Simulation summary

YAgSe₂ [P4̄2₁m], mobile holes (h⁺) by HSE06 + spin-orbit coupling → Seebeck coefficient at 600 K (doping 1e+18 per cm³) 503 μV/K, Seebeck coefficient at 600 K (doping 1e+19 per cm³) 307 μV/K, Seebeck coefficient at 600 K (doping 1e+20 per cm³) 134 μV/K, Seebeck coefficient at 600 K (doping 1e+21 per cm³) 87 μV/K